Computed values

Q: What does MS2 give for orthorhombic RhIrNi2Al4 in Pmm2?
A: The volume of the unit cell (Z = 1) is 100.4 Å³ and the volume per atom is 12.55 Å³.

Task: estimate the PBEsol result for rhombohedral TiCuAl2 in R3m.
Answer: unit cell volume (hexagonal axes, Z = 3) 178.3 Å³

Task: estimate the PBEsol result for Y3Ru2Au in P4/mmm.
Answer: cell volume (6 atoms) 120.2 Å³

Task: estimate the HISS result for cubic AuGeSb in P2_13.
Answer: conventional cell volume 260.9 Å³, number of formula units Z 4 and volume per atom 21.75 Å³

Task: estimate the PBEsol result for rhombohedral Ca3Ag7Zn2 in R-3m.
Answer: unit cell volume (hexagonal axes, Z = 3) 720.4 Å³

Q: What does SCAN give for hexagonal ordered Ta0.5Nb0.5C in P-6?
A: The unit cell volume (12 atoms) is 147.3 Å³.

Q: What does PBEsol give for Co2PtNi in P4/mmm?
A: The unit cell volume is 46.78 Å³, the number of formula units Z is 1 and the volume per atom is 11.70 Å³.

Q: What does AM05 give for Sc6Au4AlIn in I4/mmm?
A: The unit cell volume is 463.8 Å³, the number of formula units Z is 2 and the volume per atom is 19.32 Å³.

Q: What does PBE give for tetragonal ordered Ge0.5Si0.5S2 in I-4?
A: The unit cell volume (12 atoms) is 288.2 Å³.

Q: What does CHGNet 0.3.0 (machine-learned potential) give for rhombohedral Ag2TaNbO6 in R3?
A: The unit cell volume (hexagonal axes) is 382.1 Å³ and the number of formula units Z is 3.

Task: estimate the PBEsol result for orthorhombic ordered Ba0.5Sr0.5PdPb3 in Amm2.
Answer: unit-cell volume (20 atoms) 576.5 Å³

Q: What does r2SCAN give for CuAu-ordered In0.5Ga0.5P?
A: The unit cell volume is 92.13 Å³ and the number of atoms in the cell is 4.